First-principles data

crystal & symmetry & case & method & calculated band gap [eV] & experimental value \\
\hline
TaW & P4/nmm, No. 129 & 4:4 superlattice & DFT (r2SCAN) & 0.00 & - \\
KHCO3 & P1 & - & hybrid DFT (HSE06) & 7.02 & - \\
LiGaSnSe$_{4}$ & I-4, No. 82 & - & hybrid DFT (HSE06) & 2.63 & - \\
ditantalum silicide (Ta$_{2}$Si) & P-3m1, No. 164 & - & DFT (PBE) & 0.00 & Ta2Si (I4/mcm): band gap = 0 eV (metallic, no gap) \\
perovskite lanthanum lutetium oxide & - & - & hybrid DFT (HSE06) & 6.37 & optical gap = 5.6 eV (perovskite) \\
Na2HgO2 & I4/mmm & - & PBE+D3 & 1.66 & - \\
GeSiC$_{2}$ & P-6m2, No. 187 & under uniaxial strain of -3% in the [1-100] direction & hybrid DFT (HSE06) & 2.10 & - \\
CaMgAs$_{2}$O$_{7}$ & C2, No. 5 & - & hybrid DFT (HSE06) & 5.53 & - \\
SnBiSbTe$_{4}$ & R3m, No. 160 & - & hybrid DFT (HSE06) & 0.48 & - \\
RbYMgF$_{6}$ & F-43m, No. 216 & - & hybrid DFT (HSE06) & 9.35 & - \\
Ba2OS & R-3m & +2% biaxial strain in the (0001) plane & rSCAN & 2.38 & - \\
CsAuF$_{3}$ & I4/mcm, No. 140 & - & r2SCAN+rVV10 & 0.09 & - \\